{"compound": "MgMn3CrO8", "space_group": "C2/m, no. 12", "method": "r2SCAN+U", "net magnetic moment [μB per atom]": 0.5}
{"compound": "MnFe3Co2Ni2", "space_group": "Amm2, no. 38", "system": "at 5 GPa", "method": "r2SCAN", "net magnetic moment [μB per atom]": 2.0}
{"compound": "La3Zn4Ga4", "space_group": "Immm", "method": "r2SCAN", "net magnetic moment [μB per atom]": 0.0}
{"compound": "V2Mn3Al", "space_group": "P4/mmm, no. 123", "method": "r2SCAN+rVV10", "remark": "doubtful", "net magnetic moment [μB per atom]": 0.7}
{"compound": "CoCu6Al", "space_group": "R-3m", "system": "(11-20) surface, 10.1 Å film", "method": "PBEsol", "net magnetic moment [μB per atom]": 0.2}
{"compound": "ordered CoSe0.5S0.5", "space_group": "P2, no. 3", "method": "r2SCAN+rVV10", "net magnetic moment [μB per atom]": 0.0}
{"compound": "EuMnO3 (europium manganite)", "space_group": "Pnma, no. 62", "method": "revPBE+D3", "net magnetic moment [μB per atom]": 0.6}
{"compound": "ScOBr (scandium oxide bromide)", "space_group": "P4/nmm, no. 129", "method": "r2SCAN+D4", "net magnetic moment [μB per atom]": 0.0}
{"compound": "Fe3PtNi4", "space_group": "Cmmm, no. 65", "method": "r2SCAN", "net magnetic moment [μB per atom]": 1.5}
{"compound": "CaTa2F11", "space_group": "Ibam, no. 72", "method": "r2SCAN", "net magnetic moment [μB per atom]": 0.1}
{"compound": "alpha-gadolinium molybdate", "method": "r2SCAN+U+rVV10", "remark": "the magnetic order is undecided", "net magnetic moment [μB per atom]": 0.8}
{"compound": "NiRhPd2", "space_group": "P4/mmm, no. 123", "method": "r2SCAN", "net magnetic moment [μB per atom]": 0.7}
{"compound": "Y2Si2O7 (YPS)", "space_group": "Pnma, no. 62", "method": "HSE06", "net magnetic moment [μB per atom]": 0.0}
{"compound": "RhVO4", "space_group": "Pnc2", "method": "r2SCANh", "net magnetic moment [μB per atom]": 0.0}
{"compound": "CaIrSn2", "space_group": "Cmcm", "method": "optB86b-vdW", "net magnetic moment [μB per atom]": 0.0}
{"compound": "Au2CoSn", "space_group": "P4/mmm, no. 123", "method": "LDA", "net magnetic moment [μB per atom]": 0.3}
{"compound": "CrB-type NbB", "space_group": "Cmcm", "method": "r2SCAN", "net magnetic moment [μB per atom]": 0.0}
{"compound": "Ba2TbNbO6", "space_group": "I4/m, no. 87", "method": "r2SCAN", "remark": "4f moments left out", "net magnetic moment [μB per atom]": 0.0}
{"compound": "Ca2MnFeO5", "space_group": "Pnma", "method": "r2SCAN+U", "net magnetic moment [μB per atom]": 0.0}
{"compound": "BiZr4Te3", "space_group": "Pmmn", "method": "r2SCAN", "net magnetic moment [μB per atom]": 0.0}
{"compound": "GdNiO2", "space_group": "P4/mmm, no. 123", "system": "at 4 GPa", "method": "PBEsol", "net magnetic moment [μB per atom]": 1.7}
{"compound": "Mn5CuSb3", "space_group": "P4/nmm, no. 129", "method": "r2SCAN", "remark": "the magnetic order is undecided", "net magnetic moment [μB per atom]": 0.0}
{"compound": "wolframite-type NiMoO4", "space_group": "P2/c", "system": "+2.4% uniaxial strain along [100], other dimensions held", "method": "PBEsol", "remark": "not the ground state", "net magnetic moment [μB per atom]": 0.3}
{"compound": "K3Nb2S11", "space_group": "C2/c, no. 15", "method": "r2SCAN+rVV10", "net magnetic moment [μB per atom]": 0.0}